| Formula | Symmetry | Case | Theory | Remark | Result |
|---|---|---|---|---|---|
| Cu-Au-Zn compound Cu$_{4}$AuZn$_{4}$ | I4/mmm, no. 139 | - | r2SCAN | - | Cu 3d electron count per atom (filled states) 9.8; Cu 3d-band center vs. E$_{F}$ (occupied states) -3.16 eV; Au 5d electron count per atom (filled states) 9.8; Au 5d-band center vs. E$_{F}$ (occupied states) -5.33 eV; Zn 3d electron count per atom (filled states) 10; Zn 3d-band center vs. E$_{F}$ (occupied states) -7.85 eV |
| trigonal CaZn$_{2}$As$_{2}$(10$\bar{1}$1) deposited on cubic sodium chloride (100) | - | - | r²SCAN+rVV10 with HSE06 band edges | - | VBO (film relative to the substrate) 4.21 eV; CBO (film relative to the substrate) -1.26 eV |
| magnesium silver indium telluride MgAgInTe$_{3}$ | Cm, no. 8 | - | optPBE-vdW | - | bulk modulus K 35 GPa |
| beta-gallia | C2/m, no. 12 | nitrogen–germanium complex (N$_\text{O}$–Ge$_\text{Ga}$) | HSE06 | Ge_Ga–N_O(+5) is lower with its parts further apart; Ge_Ga–N_O(+5) may not be converged | E$_{b}$ (> 0 is attractive) for Fermi level at the host's own trapped hole's level -1.72 eV |
| Nb-Ni-Ru-Sn compound Nb$_{2}$NiRuSn$_{2}$ | I$\bar{4}$2d, no. 122 | substitutional nitrogen on the tin site, in the growth environment that most promotes this defect | r²SCAN with HSE06 band edges | further charges may be stable | defect formation energy with E$_{F}$ halfway between the VBM and CBM 5.93 eV |
| Pt2CuB | Cmcm | - | r2SCAN | - | V/N 12.4 A^3/atom |
| Mg-Cd-Al compound Mg$_{6}$CdAl | P4/mmm, no. 123 | - | PBEsol+D3(BJ) | - | DOS within ~0.2 eV of E$_{F}$ 0.391 states/eV per atom |
| Hf-Co-Ni compound HfCoNi$_{4}$ | F$\bar{4}$3m, no. 216 | - | PBEsol | - | cell parameter a 6.598 angstrom |